First-principles data

[HSE06] Na5Nb2F13 (C2/m): calculated band gap = 2.19 eV
[r2SCAN] Cs2PbBrI3 (Immm), +1.6% biaxial (001) strain at constant perpendicular cell length: calculated band gap = 2.32 eV
[HSE06] Ta2Ru3Ge2 (R3m): calculated band gap = 0.90 eV
[HSE06] Sr3Co2RuO9 (P1): calculated band gap = 0.80 eV